Simulation summary

cubic CoNb₃ (No. 225) / HSE06 / cell volume V (16 atoms): 251.5 Å³
orthorhombic GaSc₄S₂ (No. 63) / r2SCAN / cell volume V: 548.5 Å³ / number of formula units Z: 4
atacamite tribasic copper chloride / r2SCAN / unit cell volume: 376.2 Å³ / number of atoms in the cell: 36
cubic Pd₇Co (No. 225) / r2SCAN+rVV10 / unit cell volume (Z = 4): 461.9 Å³
WC-type tantalum monocarbide / LDA / conventional cell volume: 22.19 Å³ / number of atoms in the cell: 2 / volume per atom: 11.10 Å³
Cu5CoSn2 (Pmm2) / PET-MAD-S 1.6 (machine-learned potential) / unit cell volume (8 atoms): 108.9 Å³
monoclinic Ni₂Pt₄Fe₃ (No. 12) / r2SCAN / unit-cell volume: 241.2 Å³ / number of formula units Z: 2
monoclinic Nb₃Te₄Se₂ (No. 12) / rev-vdW-DF2 / unit cell volume: 448.6 Å³ / number of atoms in the cell: 18
trigonal La₂Sr₂O₅ (No. 164) / r2SCAN / cell volume (Z = 6): 920.2 Å³ / volume per atom: 17.04 Å³
cubic Ga₄LaCa (No. 216) / r2SCAN+SOC / unit cell volume (24 atoms): 504.9 Å³ / volume per atom: 21.04 Å³
Ga2Te5 (Cmc21) / r2SCAN+D3(BJ) / volume of the unit cell (Z = 4): 905.2 Å³
VPtB (Cmcm) / r2SCAN / conventional cell volume: 134.3 Å³ / number of atoms in the cell: 12